With vdW-DF3-opt2, we obtain for ThLaTe$_6$ (space group Amm2) a density of 7.46 g/cm³, an energy above competing phases of -23 meV/atom and a states at Fermi level of 0.24 per eV per atom. With r²SCAN+rVV10, we obtain for LaPt4In (space group F-43m) a density of 15.25 g/cm³, an energy above competing phases of -18 meV/atom, a cohesive energy of 6.11 eV/atom and a states at Fermi level of 0.47 per eV per atom. Calculations on RhRbF$_3$ (space group Pm$\bar{3}$m) with r²SCAN yield a density of 5.32 g/cm³, an energy above competing phases of 153 meV/atom, a cohesive energy of 3.85 eV/atom and a states at Fermi level of 0.12 per eV per atom. Calculations on Pb$_3$Li (space group Pm$\bar{3}$m) with r²SCAN yield a density of 9.35 g/cm³, an energy above competing phases of 14 meV/atom, a cohesive energy of 2.65 eV/atom and a states at Fermi level of 0.57 per eV per atom. With r²SCAN, we obtain for Pd$_2$CsH (space group Fd$\bar{3}$m) a density of 7.67 g/cm³, an energy above competing phases of 26 meV/atom and a cohesive energy of 3.00 eV/atom. Calculations on BaPd4Ge4 (space group I422) with r²SCAN yield a density of 7.77 g/cm³, an energy above competing phases of 94 meV/atom, a cohesive energy of 4.26 eV/atom and a states at Fermi level of 0.27 per eV per atom. With r²SCAN, we obtain for In$_2$Cd$_2$Ag$_4$Pd (space group Fmmm) a density of 9.81 g/cm³, an energy above competing phases of 69 meV/atom, a cohesive energy of 2.63 eV/atom and a states at Fermi level of 0.24 per eV per atom. With r²SCAN, we obtain for CuLaOS (space group P4/nmm) a density of 6.12 g/cm³ and an energy above competing phases of -18 meV/atom. Experimentally, it has a density of 6.14 g/cm³ (measured density).